DFT results

According to DFT (r2SCAN), wurtzite BeTe has a conventional cell volume of 90.81 Å³ and a number of formula units Z of 2.